rVV10 gives In6Te3Se2S [P1] a conventional cell volume of 367.8 Å³ and a number of formula units Z of 1.